Simulation summary

compound, symmetry, system, theory, result
Ca2AgBiS4, Fmm2, Sr on Ag's site, HSE06, transition level above valence band (+1/0) 1.31 eV; transition level below conduction band (+1/0) 0.00 eV
Ba(OCN)I, Pnma, -, r2SCAN, "rms displacement at 298 K (Ba, a) 0.119 Å; rms displacement at 298 K (Ba, b) 0.114 Å; rms displacement at 298 K (Ba, c) 0.121 Å; rms displacement at 298 K (C, a) 0.126 Å; rms displacement at 298 K (C, b) 0.130 Å; rms displacement at 298 K (C, c) 0.118 Å"
Sc2BC2, "I4/mmm, #139", -, r2SCAN, phonon-limited resistivity at 300 K along the best direction 12.17 μΩ cm
K3Mn(AsO4)2, "C2/m, #12", -, r²SCAN+U shifted to the HSE06 gap, refractive index at 589 nm (at 25° from a) 1.73; refractive index at 589 nm (at 27° from c) 1.83; refractive index at 589 nm (along b) 1.83